Simulation summary

* RbCu$_4$F$_8$ (C2/m, monoclinic): r2SCAN+U convex hull distance ΔE$_{hull}$ 94 meV/atom, density of states at the Fermi energy 0.82 per eV per atom, unrenormalised electronic heat capacity coefficient 25.1 mJ/(mol K²), density 3.58 g/cm3